Computed values

Calculations on C-site Sn (Sn_{C}) in 4H-SiC (2b site (1/3, 2/3, 0.44)) with DD-RSH-CAM yield a zero-phonon energy for electron capture at a centre of charge +1 of 2.27 eV, a reorganisation energy λ for electron capture by a centre of charge +1 of 0.38 eV, an avg. phonon energy (e⁻ capture at q = +1) of 83 meV, a lower limit of the Huang-Rhys parameter for electron capture at q = +1 of 4.6, a classical ΔEb for nonradiative electron capture at charge +1 of 2.34 eV and a luminescence peak if a centre of charge +1 captures an electron radiatively of 1.89 eV.

With r2SCAN with HSE06 band edges, we obtain for Be on Mg's site in MgBeO2 (space group Pna21) a zero-phonon energy for electron capture at a centre of charge +1 of 5.47 eV, a reorganisation energy λ for electron capture by a centre of charge +1 of 2.04 eV, an avg. phonon energy (e⁻ capture at q = +1) of 72 meV, a lower limit of the Huang-Rhys parameter for electron capture at q = +1 of 28.3, a classical ΔEb for nonradiative electron capture at charge +1 of 1.44 eV and a luminescence peak if a centre of charge +1 captures an electron radiatively of 3.43 eV.

With r2SCAN with HSE06 band edges, we obtain for a Li self-interstitial (Li_{i}) in TaLiF6 (space group #148) (remark: further charges may be stable) a ZPL energy for hole capture by the 0 charge state of 7.55 eV, a Franck–Condon shift for hole capture at charge 0 of 0.69 eV, a mean phonon energy ħω for hole capture at q = 0 of 74 meV, a lower limit of the Huang-Rhys parameter for hole capture at q = 0 of 9.2, a classical barrier height Eb for nonradiative h⁺ capture at q = 0 of 17.08 eV and a PL band maximum ħω_max for radiative capture of a VBM hole in charge state 0 of 6.86 eV.

With r2SCAN with HSE06 band edges, we obtain for Ti on Nb's site in fergusonite LuNbO4 (space group C2/c) a zero-phonon energy for electron capture at a centre of charge 0 of 4.23 eV, a reorganisation energy λ for electron capture by a centre of charge 0 of 1.14 eV, an avg. phonon energy (e⁻ capture at q = 0) of 52 meV, a lower limit of the Huang-Rhys parameter for electron capture at q = 0 of 21.8, a classical ΔEb for nonradiative electron capture at charge 0 of 2.10 eV and a luminescence peak if a centre of charge 0 captures an electron radiatively of 3.09 eV.

With r2SCAN with HSE06 band edges, we obtain for As-site O (O_{As}) in ordered ZnGeAs1.5P0.5 (space group #5) (position 2a, x/a = 0, y/b = 0.74, z/c = 0) (remark: further charges may be stable) a zero-phonon energy for electron capture at a centre of charge +1 of 0.72 eV, a reorganisation energy λ for electron capture by a centre of charge +1 of 0.66 eV, an avg. phonon energy (e⁻ capture at q = +1) of 10 meV, a lower limit of the Huang-Rhys parameter for electron capture at q = +1 of 67.2 and a classical ΔEb for nonradiative electron capture at charge +1 of 0.00 eV.

Calculations on a H-site vacancy (V_{H}) in C9H5N3 (space group #14) (at (0.16, 0.6, 0.57) on a 4e lattice site) with r2SCAN+rVV10 with HSE06 band edges yield a zero-phonon energy for electron capture at a centre of charge +1 of 1.71 eV, a reorganisation energy λ for electron capture by a centre of charge +1 of 0.25 eV, an avg. phonon energy (e⁻ capture at q = +1) of 139 meV, a classical ΔEb for nonradiative electron capture at charge +1 of 2.15 eV, a luminescence peak if a centre of charge +1 captures an electron radiatively of 1.46 eV and a spectral width of the emission at T = 300 K (e⁻ capture, initial q = +1) of 0.44 eV.

With HSE06 hybrid DFT, we obtain for N-site S (S_{N}) in Si2CN4 (space group #41) (site 8b, x/a = 0.03, y/b = 0.09, z/c = 0.06) a zero-phonon energy for electron capture at a centre of charge +1 of 3.13 eV, a reorganisation energy λ for electron capture by a centre of charge +1 of 1.43 eV, an avg. phonon energy (e⁻ capture at q = +1) of 110 meV, a classical ΔEb for nonradiative electron capture at charge +1 of 0.51 eV, a luminescence peak if a centre of charge +1 captures an electron radiatively of 1.70 eV and a spectral width of the emission at T = 300 K (e⁻ capture, initial q = +1) of 0.95 eV.

Calculations on Fe on Sn's site in spinel Sn3N4 (space group Fd-3m) (site 16d at 0.5 0.5 0.5) with r2SCAN with HSE06 band edges (remark: further charges may be stable) yield a ZPL energy for hole capture by the 0 charge state of 0.86 eV, a Franck–Condon shift for hole capture at charge 0 of 0.18 eV, a PL band maximum ħω_max for radiative capture of a VBM hole in charge state 0 of 0.67 eV and an emission linewidth at 300 K for hole capture by the 0 charge state of 0.23 eV.